First-principles data

At the r2SCAN with HSE06 band edges level, the Al_Hf defect in Hf₂Ba₃O₇ (space group #139) (remark: further charges may be stable) shows a unpaired electrons (charge 0) of 1 and a unpaired electrons (charge -1) of 0.00.
According to r2SCAN with HSE06 band edges, the Ruᵢ defect in 4H-SiC (space group #186) has a unpaired electrons (charge +2) of 0.00, a unpaired electrons (charge +1) of 1, a unpaired electrons (charge 0) of 0.00, a unpaired electrons (charge -1) of 1 and a unpaired electrons (charge -2) of 0.00.
According to r2SCAN with HSE06 band edges, the V_Na defect in Li₃NaSiO₄ (space group #88) (remark: further charges may be stable) has a unpaired electrons (charge 0) of 1 and a unpaired electrons (charge -1) of 0.00.
According to r2SCAN with HSE06 band edges, the V_Ge defect in CuDy₃GeSe₇ (space group #173) (remark: further charges may be stable) has a unpaired electrons (charge +2) of 0.00, a unpaired electrons (charge +1) of 1, a unpaired electrons (charge -2) of 0.00 and a unpaired electrons (charge -4) of 0.00.
At the r2SCAN with HSE06 band edges level, Sn vacancy in SrSnTeO6 (space group P312) shows a unpaired electrons (charge +2) of 0.00, a unpaired electrons (charge +1) of 1, a unpaired electrons (charge 0) of 0.00, a unpaired electrons (charge -1) of 1, a unpaired electrons (charge -2) of 0.00 and a unpaired electrons (charge -3) of 1.
According to r2SCAN with HSE06 band edges, the Oᵢ defect in Sr₂NO₆H₃ (space group #189) has a unpaired electrons (charge +1) of 1, a unpaired electrons (charge 0) of 0.00 and a unpaired electrons (charge -2) of 0.00.
At the r2SCAN with HSE06 band edges level, the Mn_Zn defect in ZnCs₃H₅ (space group #140) shows a unpaired electrons (charge +1) of 4, a unpaired electrons (charge 0) of 5 and a unpaired electrons (charge -1) of 4.
According to r2SCAN with HSE06 band edges, Zn vacancy in Cu2ZnIn2S5 (space group Cm) (remark: further charges may be stable) has a unpaired electrons (charge -1) of 1 and a unpaired electrons (charge -2) of 0.00.